1. VP2O7 (C2/c): DFT (PBEsol) largest hopping integral in the frontier d bands 0.044 eV, spread in frontier d-orbital energies ε_d 0.00 eV, W (frontier d band) 0.23 eV, effective lattice dimensionality set by the strong intersite hopping amplitudes 1